DFT results

We ran r²SCAN on the In 3d level in YSc3In4 (Pmma, orthorhombic) (reference: indium, in space group 139) and found that its binding energy from the Fermi level is 443.68 eV, its binding energy shift is -0.22 eV, its initial state part of the shift is -0.19 eV and its screening part of the shift is -0.03 eV.
When AgCuPd2F8 (P-1, triclinic) is calculated with r²SCAN, the bulk modulus is 55 GPa.
When Au4InGaSn2 (Imma) is calculated with r²SCAN, the unscreened plasma energy of free electrons is 8.33 eV, the least unscreened plasma energy over polarisations is 8.23 eV, the lowest plasmon is 10.33 eV, the plasmonic quality −ε1/ε2 at 633 nm is 1.2, the sunlight absorbed by an opaque piece is 14 % and the daylight through a 10 nm film is 16 %.
We ran r²SCAN on LaPdPtZn (R3m) and found that its resistivity times mean free path along worst axis is 26.8 ×10⁻¹⁶ Ω m².
We ran r²SCAN on Fe5Ga3 (Cmmm, orthorhombic) and found that its plasma frequency is 5.38 eV, its rms Fermi velocity is 6.27 ×10⁵ m/s, its resistivity times mean free path is 12.9 ×10⁻¹⁶ Ω m², its lowest plasma frequency is 5.25 eV, its highest plasma frequency is 5.48 eV and its resistivity times mean free path along best axis is 12.4 ×10⁻¹⁶ Ω m².
We ran PET-OMAD-S (machine-learned potential) on TaNbN2 (Cmc21, orthorhombic) and found that its shear modulus (Hill average) is 195.5 GPa, its Young's modulus (Hill average) is 483.6 GPa, its Poisson's ratio (Hill average) is 0.237, its longitudinal speed of sound in a polycrystal is 6.942 km/s, its transverse speed of sound in a polycrystal is 4.076 km/s and its elastic Debye temperature is 611.5 K.
When Ca2BiH (P4/nmm) is calculated with r²SCAN (remark: without LO-TO splitting), the highest zone-center phonon frequency is 968 cm⁻¹.
We ran r²SCAN on ErFe4B (P6/mmm, hexagonal) and found that its elastic constant (C11) is 276 GPa, its elastic constant (C12) is 90.4 GPa, its elastic constant (C13) is 94.0 GPa, its elastic constant (C33) is 306 GPa and its elastic constant (C44) is 86.8 GPa.
When Sc3MgNi4 (R-3m, rhombohedral) is calculated with r²SCAN, the mean Bader basin volume (Sc) is 10.7 Å³, the mean Bader basin volume (Mg) is 5.7 Å³ and the mean Bader basin volume (Ni) is 20.8 Å³.
We ran r2SCAN+rVV10 on Sr2ZnAsP (P21/m, monoclinic) and found that its mean Bader charge (Sr) is 1.43 e, its mean Bader charge (Zn) is 0.28 e, its mean Bader charge (As) is -1.47 e and its mean Bader charge (P) is -1.67 e.
When the (100) surface of Ta3Si2 (P4/mbm) (ending in half a plane of Ta over Si) is calculated with r²SCAN, the surface energy is 2.52 J/m².
When VW5Mo6 (Immm, orthorhombic) is calculated with r2SCAN+SOC, the density of states within about 0.4 eV of the Fermi level is 0.452 states/eV per atom.
We ran r²SCAN on HfZr4O (C2/c, monoclinic) and found that its states at Fermi level with spin-orbit coupling is 0.49 per eV per atom and its cohesive energy with spin-orbit coupling is 6.20 eV/atom.
When W2Si3C5 (Imm2) is calculated with r²SCAN, the lattice constant a is 3.164 Å, the lattice constant b is 15.49 Å, the lattice constant c is 4.704 Å, the density is 7.376 g/cm³, the mean distance to the nearest neighbour is 1.924 Å and the shortest distance from C to its first shell of neighbours is 1.896 Å.
When an Al monovacancy in Al2Te5 (C2/m, monoclinic) is calculated with HSE, the transition level above valence band (-2/-3) is 0.91 eV and the transition level below conduction band (-2/-3) is 0.51 eV.
We ran r2SCAN+rVV10 with HSE06 band edges on a film of SrZnF4(112) on silica(110) [I-42d] and found that its valence offset (film less substrate) is 0.23 eV and its conduction offset (film less substrate) is 0.06 eV.